DFT results

r2SCANh predicts that Mg3WO6 (P21/c) has an enthalpy of formation of -2.71 eV per atom.
PBEsol gives NbPt4 (I4/m) an enthalpy of formation of -0.54 eV per atom.
r2SCAN predicts that Ba2Ca2Mg (I4/mmm) has an enthalpy of formation of -0.01 eV per atom.
r2SCAN+rVV10 predicts that Cs6O(AsO4)Br (F-43m, cubic) has an enthalpy of formation of -1.74 eV per atom.
r2SCAN gives NbSn2Te3SSe2 (Cm) (remark: doubtful: it includes the strain energy of another functional's geometry) an enthalpy of formation of -0.43 eV per atom.
PBEsol predicts that AuCuIn2 (P3m1, trigonal) has an enthalpy of formation of 0.08 eV per atom.
rVV10 gives Be2Sn2P3As (C2, monoclinic) an enthalpy of formation of -0.22 eV per atom.
LDA gives Sc2InTe (R3m, rhombohedral) an enthalpy of formation of -0.69 eV per atom.
r2SCAN gives Ca3Ag8In (R3m, rhombohedral) an enthalpy of formation of -0.24 eV per atom.
r2SCAN+rVV10 predicts that Ba3SrAu2 (C2/m, monoclinic) has an enthalpy of formation of -0.51 eV per atom.
r2SCAN gives La3NiFeS7 (P63, hexagonal) an enthalpy of formation of -1.78 eV per atom.
LDA predicts that RbLuTe2 (R-3m) has an enthalpy of formation of -1.33 eV per atom.